DFT results

RbTiF5 (Imma)
functional: r2SCAN meta-GGA
electron density-of-states effective mass: 16 m0
effective conduction band density of states (300 K): 1.5e+21 cm⁻³
gap to the next-higher conduction band: 0.02 eV
hole effective mass mp*: 5.0 m0
hole DOS effective mass: 8.9 m0
300 K effective density of valence-band states NV: 6.6e+20 cm⁻³

ZnSeO3 (Pbca)
functional: r2SCAN meta-GGA
electron density-of-states effective mass: 2.6 m0
effective conduction band density of states (300 K): 1.1e+20 cm⁻³
gap to the next-higher conduction band: 0.00 eV
hole effective mass mp*: 4.3 m0
hole DOS effective mass: 9.1 m0
300 K effective density of valence-band states NV: 6.9e+20 cm⁻³

CsTbCdTe3 (Cmcm)
functional: r2SCAN+rVV10
electron density-of-states effective mass: 0.84 m0
effective conduction band density of states (300 K): 1.9e+19 cm⁻³
gap to the next-higher conduction band: 0.16 eV
hole effective mass mp*: 0.49 m0
hole DOS effective mass: 0.73 m0
300 K effective density of valence-band states NV: 1.6e+19 cm⁻³

NdGdH2Cl4 (P-6m2)
functional: r2SCAN+rVV10
electron density-of-states effective mass: 28 m0
effective conduction band density of states (300 K): 3.6e+21 cm⁻³
splitting between the lowest CB and the next like-spin CB: 0.00 eV
hole effective mass mp*: 3.8 m0
hole DOS effective mass: 3.4 m0
300 K effective density of valence-band states NV: 1.5e+20 cm⁻³

CsTlBr3 (R-3)
functional: r2SCAN+rVV10
electron density-of-states effective mass: 0.67 m0
effective conduction band density of states (300 K): 1.4e+19 cm⁻³
gap to the next-higher conduction band: 3.98 eV
hole effective mass mp*: 0.66 m0
hole DOS effective mass: 3.6 m0
300 K effective density of valence-band states NV: 1.7e+20 cm⁻³

C20H6F10N2 (P-1)
functional: r2SCAN+rVV10
electron density-of-states effective mass: 2.4 m0
effective conduction band density of states (300 K): 9.6e+19 cm⁻³
gap to the next-higher conduction band: 0.86 eV
hole effective mass mp*: 5.1 m0
hole DOS effective mass: 6.9 m0
300 K effective density of valence-band states NV: 4.5e+20 cm⁻³

CaBiF5 (P21/c)
functional: r2SCAN meta-GGA
electron density-of-states effective mass: 0.95 m0
effective conduction band density of states (300 K): 2.3e+19 cm⁻³
gap to the next-higher conduction band: 0.16 eV
hole effective mass mp*: 4.0 m0
hole DOS effective mass: 4.5 m0
300 K effective density of valence-band states NV: 2.4e+20 cm⁻³

C7H12O6 (P21)
functional: r2SCAN+rVV10
electron density-of-states effective mass: 8.1 m0
effective conduction band density of states (300 K): 5.8e+20 cm⁻³
gap to the next-higher conduction band: 0.00 eV
hole effective mass mp*: 7.0 m0
hole DOS effective mass: 6.6 m0
300 K effective density of valence-band states NV: 4.3e+20 cm⁻³

NaHgF4 (C2/m)
functional: r2SCAN meta-GGA
electron density-of-states effective mass: 11 m0
effective conduction band density of states (300 K): 9.6e+20 cm⁻³
splitting between the lowest CB and the next like-spin CB: 3.05 eV
hole effective mass mp*: 15 m0
hole DOS effective mass: 19 m0
300 K effective density of valence-band states NV: 2.1e+21 cm⁻³

Li2Tl2GeTe4 (Fmm2)
functional: r2SCAN+rVV10
electron density-of-states effective mass: 0.60 m0
effective conduction band density of states (300 K): 1.2e+19 cm⁻³
gap to the next-higher conduction band: 0.58 eV
hole effective mass mp*: 0.51 m0
hole DOS effective mass: 0.74 m0
300 K effective density of valence-band states NV: 1.6e+19 cm⁻³

Sc2(SeO3)(SeO4)(TeO3) (P21/c)
functional: r2SCAN meta-GGA
electron density-of-states effective mass: 11 m0
effective conduction band density of states (300 K): 9.3e+20 cm⁻³
gap to the next-higher conduction band: 0.00 eV
hole effective mass mp*: 8.3 m0
hole DOS effective mass: 7.6 m0
300 K effective density of valence-band states NV: 5.3e+20 cm⁻³

C4H9ClN2 (C2/c)
functional: r2SCAN+rVV10
electron density-of-states effective mass: 8.2 m0
effective conduction band density of states (300 K): 5.8e+20 cm⁻³
gap to the next-higher conduction band: 0.00 eV
hole effective mass mp*: 13 m0
hole DOS effective mass: 8.5 m0
300 K effective density of valence-band states NV: 6.3e+20 cm⁻³